SnCdAg2Te3S in Cm / r2SCAN with spin–orbit coupling (remark: The undoped crystal's own electrons and holes change the coefficient by 10 μV/K or more up to 10¹⁸ per cm³ at 300 K, up to 10¹⁹ at 600 K and up to 10²⁰ at 900 K, and the second set's often at heavier doping and lower temperature too. Those values, of which some even have their sign reversed, hang on the gap, and on giving electrons and holes the same relaxation time. r2SCAN usually makes a gap too narrow. HSE06 gives these bands a gap of 0.57 eV) / Seebeck coefficient S of the undoped material at 300 K: -164 μV K⁻¹ / Seebeck coefficient S of the undoped material at 600 K: -108 μV K⁻¹ / Seebeck coefficient S of the undoped material at 900 K: -85 μV K⁻¹